{"compound": "oldhamite (CaS)", "system": "(100)-oriented surface, sites: 1", "method": "RPA, on RPBE's structures", "adsorption energy of H in the RPA [eV]": 2.09}
{"compound": "Ir2NiLa", "space_group": "R-3m", "method": "r2SCAN", "width of hyperbolic range [eV]": 0.00, "mean interband ε2 from 800 to 2500 nm": 58}
{"compound": "C7H9NO2S", "space_group": "P1", "method": "HSE06+D3(BJ)", "calculated smallest direct gap [eV]": 5.148}
{"compound": "Co8Zn", "space_group": "I4/mmm", "method": "r2SCAN", "resistivity times mean free path along worst axis [×10⁻¹⁶ Ω m²]": 10.7, "spin polarisation of current [%]": 63}